First-principles data

## Na<sub>8</sub>GeAs<sub>4</sub> (Fd-3m, #227), interstitial Na (Na<sub>i</sub>)
HSE06 results
remark: further charges may be stable
(+/0) CTL above the VBM: 0.68 eV
(+/0) CTL below the CBM: 0.02 eV